Compound  Symmetry  Theory  Result
CuO  P63mc  DFT-PBEsol  unit-cell volume 88.47 Å³; number of atoms in the cell 8
orthorhombic Hf8Cu5Pb2  Cmmm  SCAN  cell volume 572.4 Å³; number of atoms in the cell 30
Be2(BO3)(OH)  Pbca  revPBE  unit cell volume (64 atoms) 563.2 Å³
rhombohedral bismuth  -  vdW-DF  cell volume (hexagonal axes, 6 atoms) 246.1 Å³
hexagonal iron disilicide (FeSi2)  P6/mmm  MACE-MPA-0 (machine-learned potential)  volume of the conventional unit cell (3 atoms) 39.22 Å³
cubic NdPtSb  F-43m  DFT-PBE  volume of the unit cell 309.6 Å³; number of formula units Z 4
CuAlO2  I-42d  r2SCAN+D3(BJ)-ATM  unit cell volume (16 atoms) 173.3 Å³
orthorhombic La2NiCu  Amm2  DFT-r2SCAN  volume of the unit cell (Z = 2) 192.5 Å³